Calculated properties

[HSE06 hybrid DFT] cubic BN (boron nitride) in F-43m, Be at the B position paired with Be at the B position (BeB–BeB) (remark: a level of Be_B–Be_B(0) may be missing): binding energy (positive if they attract) (Fermi level at the valence band's top) = 0.81 eV, binding energy (positive if they attract) (between neutral defects) = 0.81 eV
[r2SCAN meta-GGA] rhombohedral yttrium cobalt boride (YCo12B6) in R-3m: site moments (Y) = -0.10 μB, site moments (B) = -0.06 μB
[r2SCAN meta-GGA] rhombohedral MgZrO3 (magnesium zirconate) in R3c: highest phonon frequency = 757 cm-1, highest longitudinal phonon frequency at gamma = 757 cm-1, mean phonon frequency = 370 cm-1, Debye temperature of the mean phonon frequency = 710 K, widest phonon gap = 128 cm-1, zero point energy = 68.8 meV/atom
[r²SCAN+rVV10] rhombohedral cesium platinum telluride (CsPt2Te3) in R-3m: nearest neighbours (Pt–Te) = 2.62 Å, nearest neighbours (Cs–Pt) = 3.54 Å
[r2SCAN meta-GGA] Zr3Re5Os in R-3, (10-14) surface: surface energy = 3.03 J/m²
[r2SCAN meta-GGA] Ba2ReN3 in Cmce: volume = 19.4 Å³ per atom
[r²SCAN+U+rVV10 shifted to the HSE06 gap] RbFe2PdCl8 in C2/m: refractive index at 589 nm (along b) = 0.28, refractive index at 589 nm (at 17° from c) = 1.93, refractive index at 589 nm (at 39° from a) = 2.22
[HSE06 hybrid DFT] 3R-WSe2 in R3m, (0001) surface, ending in Se over W, from the bulk band edges: surface electron affinity = 3.58 eV; vs experimental value: WSe2 (P63/mmc): surface electron affinity 4 eV (n-type)